Simulation summary

Hf<sub>5</sub>NiSb<sub>3</sub> (space group No. 193)
functional: r²SCAN
bulk modulus: 131 GPa

Au<sub>6</sub>InZn<sub>8</sub> (space group No. 148)
functional: r²SCAN
reflectance (450 nm): 62 %
reflectance (550 nm): 63 %
reflectance (633 nm): 69 %
reflectance (650 nm): 69 %

monoclinic BiVO<sub>4</sub>(010) covered by LuN(100)
functional: r²SCAN+rVV10
work of separation: 1.01 J/m²
shortest distance across: 2.27 Å
interface dipole: -1.49 eV

B<sub>2</sub>K<sub>2</sub>Se<sub>7</sub> (space group No. 15)
functional: HSE
calculated least direct gap: 2.85 eV
calculated band gap with spin-orbit coupling: 2.70 eV

C<sub>14</sub>H<sub>30</sub>N<sub>8</sub>O<sub>4</sub>Pt (space group No. 2)
functional: r²SCAN+rVV10
formation energy: -0.3 eV/atom

FeNiSe<sub>4</sub> (space group No. 14)
functional: r²SCAN and PBEsol+U
electronic permittivity: 16.0
ionic permittivity: 1.79
refractive index: 4.00
birefringence: 0.159
reflectance below the gap: 0.360
electronic polarisability: 20.5 Å³ per formula unit

Cd<sub>3</sub>SeTe<sub>2</sub> (space group No. 21)
functional: LDA
density of states within about 0.2 eV of the Fermi level: 0.017 states/eV per atom

CuC<sub>2</sub>N<sub>2</sub>H<sub>10</sub>Cl<sub>4</sub> (space group No. 14)
functional: r²SCAN+rVV10
volume: 11 Å³/atom

WPt3 (space group Pmmn), (100) surface, 9.1 Å film
functional: EAM (force field)
surface energy: 2.0 J/m2

PtRb<sub>2</sub>Se<sub>2</sub> (space group No. 71), +3.6% biaxial strain in (100), no Poisson relaxation
functional: GGA-PBEsol
static dielectric constant: 11

CuPd<sub>12</sub>Y<sub>3</sub> (space group No. 123)
functional: r²SCAN
net magnetic moment: 0.0 μB/atom

Sc2Ti2GeSi (space group P4mm), neutral Ge vacancy, Ge-rich
functional: r²SCAN
formation energy: 3.7 eV

La<sub>3</sub>O<sub>6</sub>Y (space group No. 148)
functional: Boltzmann equation in the hybrid HSE06
share of the lattice thermal conductivity that is tunnelling between modes at 300 K by the Boltzmann equation in HSE06: 6.16 %
ratio of the best direction's lattice thermal conductivity to the worst's at 300 K by the Boltzmann equation in HSE06: 1.14
lattice thermal conductivity in HSE06 at 300 K in the worst direction: 6.45 W/(m K)
mean width of the phonons, as a share of their frequency, at 300 K by the Boltzmann equation in HSE06: 2.33 %
mean lattice thermal conductivity at 300 K by the Boltzmann equation in HSE06: 7.06 W/(m K)

MnSc (space group No. 123), double counting: fixed, bands: r2scan, kelvin: 600, wavelength: 5000
functional: r²SCAN+DMFT at 600 K with a fixed double counting
paramagnet's gap in DMFT's optics: 0.0 eV
reflectance at 5000 nm by DMFT: 83 %
absorption coefficient at 5000 nm by DMFT: 25.4 per μm
weight of the conductivity under 0.5 eV by DMFT, as a share of the bands': 49 %
solar absorptance of a flat surface by DMFT: 43 %
daylight transmittance of a metal's 10 nm film by DMFT: 28 %

perovskite CrO<sub>3</sub>Tm
functional: r²SCAN+U and HSE06
static dielectric constant: 15

MnSb<sub>2</sub>Te<sub>4</sub> (001) surface (space group No. 12), top layer Te, then Sb, Te and Mn, from the bulk band edges
functional: r²SCAN+rVV10
surface electron affinity: 4.1 eV

Bi<sub>2</sub>Mn<sub>3</sub>Se<sub>2</sub> (space group No. 12)
functional: r²SCAN
plasma frequency: 2.85 eV
rms Fermi velocity: 5.03 ×10⁵ m/s
resistivity times mean free path: 32.8 ×10⁻¹⁶ Ω m²
lowest plasma frequency: 2.77 eV
highest plasma frequency: 2.97 eV
resistivity times mean free path along best axis: 31.1 ×10⁻¹⁶ Ω m²

Ba(OH)F (space group Pmn21)
functional: r²SCAN
field gradient Vzz (Ba): 8.91 ×10²¹ V/m²
field gradient's asymmetry (Ba): 0.88
quadrupole coupling size (Ba): 50.8 MHz
highest NQR line (Ba): 28.5 MHz
field gradient Vzz (O): 12.1 ×10²¹ V/m²
field gradient's asymmetry (O): 0.03

RaCdOTe (space group P63mc)
functional: r²SCAN+SOC
valence spin splitting: 0.00 meV
conduction spin splitting: 8 meV
conduction spin splitting coefficient α: 0.45 eV Å

Ba3InRu2O9 (space group P-3m1)
functional: r²SCAN
plasma frequency: 1.65 eV
rms Fermi velocity: 2.73 ×10⁵ m/s
resistivity times mean free path: 50.0 ×10⁻¹⁶ Ω m²
lowest plasma frequency: 0.04 eV
highest plasma frequency: 2.02 eV
resistivity times mean free path along best axis: 33.4 ×10⁻¹⁶ Ω m²

As<sub>2</sub>O<sub>6</sub>Ra (space group No. 162)
functional: B1WC
calculated band gap: 5.0 eV

Cu<sub>2</sub>IO (space group No. 122)
functional: HSE
sizes of the largest moments within atomic spheres (Cu): 0.37 μB
sizes of the largest moments within atomic spheres (O): 0.18 μB
sizes of the largest moments within atomic spheres (I): 0.12 μB

AsGa, Sn<sub>Ga</sub>-S<sub>As</sub>
functional: HSE
metastable transition level above valence band (+2/+1): 0.91 eV
metastable transition level below conduction band (+2/+1): 0.44 eV
metastable transition level above valence band (+1/0): 0.84 eV
metastable transition level below conduction band (+1/0): 0.51 eV

Cu<sub>4</sub>Mg<sub>5</sub>Rh (space group No. 123)
functional: r²SCAN
permittivity at 633 nm (ε1): -18
permittivity at 633 nm (ε2): 14

ClIS<sub>2</sub>Sc<sub>2</sub> (space group No. 25)
functional: r²SCAN+rVV10
quadrupole coupling size (Cl): 9.51 MHz
highest NQR line (Cl): 5.33 MHz

Ge<sub>2</sub>MgTm<sub>2</sub> (001) surface (space group No. 127), top layer 2 Tm, then MgGe<sub>2</sub> and, on the other side, top layer MgGe<sub>2</sub>, then 2 Tm
functional: r²SCAN
mean surface energy: 1.79 J/m²
mean tensile surface stress averaged over directions: 0.3 N/m

largely disordered Al3Pt on amorphous HfO2
functional: r²SCAN
remark: a learned potential made the glass
work function of the parted electrode: 4.183 eV
unrelaxed work of separation: 2.386 J/m²

Ti5CrN6 (space group C2/m), (010) surface, 13.3 Å film
functional: PBEsol+DMFT
remark: not the ground state
largest lasting moment of a d shell in the paramagnet: 1.611 μB
largest instantaneous moment of a d shell: 2.244 μB

Cu<sub>2</sub>NiPt (space group No. 25)
functional: GGA-PBEsol
density of states within about 0.4 eV of the Fermi level: 1.126 states/eV per atom
spin polarisation near the Fermi level: -10.36 %
largest spin moment on one atom: 0.161 μB

amorphous zinc germanium tungsten oxide (Zn<sub>0.5</sub>Ge<sub>0.3</sub>W<sub>0.2</sub>O<sub>1.7</sub>)
functional: r²SCAN+rVV10
remark: a learned potential made the glass; this method failed its lab check; its conductivities tend to be low
Allen-Feldman thermal conductivity at 300 K: 0.606 W/(m K)
thermal diffusivity at 300 K: 0.261 mm²/s

GaO (001) surface (space group No. 92), top layer Ga, then O, from the bulk band edges
functional: r²SCAN
surface electron affinity: 2.0 eV

Na4FeO4 (space group P-1), (1-12) surface, ending in O (out of Na4O4) over Na (out of Na2FeO2), NaFeO2 (out of Na2FeO2), Na4O3 (out of Na4O4) and Na2FeO2
functional: r²SCAN+U
outer atoms move out from slab middle (O): -0.18 Å